Formula  Symmetry  System  Method  Remark  Result
AgSnO(PO4)  C2/c  -  r2SCAN shifted to the HSE06 gap  -  refractive index at 589 nm (nearly perpendicular to the bc plane) 1.80; refractive index at 589 nm (at 5° from c) 1.83; refractive index at 589 nm (along b) 1.85
dolomite-type SrSn(BO3)2  R-3  -  r²SCAN  -  field gradient Vzz (B) 2.76 ×10²¹ V/m²; field gradient's asymmetry (B) 0.00; quadrupole coupling size (B) 2.71 MHz; highest NQR line (B) 1.35 MHz; field gradient Vzz (O) 7.68 ×10²¹ V/m²; field gradient's asymmetry (O) 0.95
intermetallic Sc3HfCo8  R3m  -  r²SCAN  -  field gradient Vzz (Hf) 0.17 ×10²¹ V/m²; field gradient's asymmetry (Hf) 0.00; quadrupole coupling size (Hf) 13.9 MHz; highest NQR line (Hf) 2.98 MHz
barium indium selenide (BaIn2Se4)  Fddd  Se-on-In antisite defect, Wyckoff site 32h, x = 0.09, y = 0.3, z = 0.25  r2SCAN+rVV10 with HSE06 band edges  further charges may be stable  emission width at 300 K (electron capture at charge 0) 0.51 eV
gold oxide (AuO)  C2/c  -  HSE06 + spin-orbit coupling  -  undoped conductivity over relaxation time (300 K) 1.5 ×10¹⁸ per Ω m s; undoped conductivity over relaxation time (600 K) 7.5 ×10¹⁸ per Ω m s; undoped conductivity over relaxation time (900 K) 15 ×10¹⁸ per Ω m s
intermetallic Ba3Pt2Bi4  C2/m  -  r2SCAN+rVV10  -  elastic constant (C11) 64.2 GPa; elastic constant (C12) 40.5 GPa; elastic constant (C13) 27.3 GPa; elastic constant (C22) 103 GPa; elastic constant (C23) 30.9 GPa; elastic constant (C33) 79.7 GPa
barium tungsten nitride (Ba3WN4)  Pmn2_1  -  r²SCAN  -  electron effective mass 0.96 electron masses
thallium copper manganese sulfide (TlCu2MnS4)  I-42m  -  r²SCAN  -  field gradient Vzz (Tl) 0.07 ×10²¹ V/m²; field gradient's asymmetry (Tl) 0.00; field gradient Vzz (Cu) -0.65 ×10²¹ V/m²; field gradient's asymmetry (Cu) 0.00; quadrupole coupling size (Cu) 3.48 MHz; highest NQR line (Cu) 1.74 MHz
K2EuSiSe5  P21/c  -  AM05  -  formation energy -1.09 eV per atom
intermetallic Li2La3In4  C2/m  -  r²SCAN  -  mean Bader basin volume (Li) 4.1 Å³; mean Bader basin volume (La) 27.7 Å³; mean Bader basin volume (In) 38.8 Å³
MnFeAs2  C2/m  (11-1) surface  r²SCAN  -  surface energy 0.69 J/m²
Cu2AlBS4  I-4  -  r2SCAN, Reuss's bound at 300 K  -  Reuss bulk modulus at 300 K by r2SCAN 98.5 GPa
SiC  -  H migration by the interstitial mechanism, 4H, charge -1  RPA+ on HSE06's orbitals  this method missed its lab check  migration barrier (within the (0 0 1) plane) 2.49 eV
cobalt carbide (Co2C)  Pnnm  -  PBEsol+DMFT  -  theoretical band gap 0.00 eV
Mg2HgZnSe4  I-42m  -  r2SCAN+rVV10 and r2SCAN  signs depend on the cell's orientation  piezoelectric stress coefficient (e14) -0.21 C/m²; piezoelectric stress coefficient (e36) -0.25 C/m²
Cu2AsSe4  P-42m  -  r²SCAN  -  wavelength (dip in reflectance) 530 nm; reflectance (dip in reflectance) 21 %
intermetallic NiCu3  Cmmm  -  r²SCAN  -  highest phonon energy 35 meV
Ga4P3Bi  I-42m  -  HSE06  -  volume 22.7 Å³ per atom
intermetallic Ag3Au12In  P-6m2  -  r²SCAN  -  states at the Fermi level per eV per atom of its element (Ag 4d) 0.046; states at the Fermi level per eV per atom of its element (Au 5d) 0.097; states at the Fermi level per eV per atom of its element (In 5s) 0.11; states at the Fermi level per eV per atom of its element (In 5p) 0.54
BaCaAuSb  F-43m  -  r2SCAN+rVV10 and r2SCAN  -  elastic constant (C11) 84.2 GPa; elastic constant (C12) 21.8 GPa; elastic constant (C44) 7.9 GPa
actinium zirconium fluoride (AcZr2F11)  Ibam  -  r²SCAN  -  energy above hull 11 meV/atom; cohesive energy 5.94 eV/atom; density 4.45 g/cm³; formation energy with spin-orbit coupling -4.184 eV/atom
intermetallic HfTiMo4  F-43m  -  r²SCAN  -  plasma frequency 5.06 eV; rms Fermi velocity 5.88 ×10⁵ m/s; resistivity times mean free path 12.1 ×10⁻¹⁶ Ω m²
MgBeSi2As4  I-4  -  PBEsol  -  elastic constant C13 54.61 GPa; elastic constant C33 107.3 GPa; elastic constant C44 49.59 GPa; Poisson's ratio (Hill average) 0.273; longitudinal speed of sound in a polycrystal 5.651 km/s; transverse speed of sound in a polycrystal 3.159 km/s
CsHgBr3  P3121  -  r2SCAN+rVV10  -  electron effective mass 0.51 electron masses